Sc2Co3Si5 (C2/c) / r2SCAN meta-GGA / largest on-site spin moment (sphere-integrated) 0.49 Bohr magnetons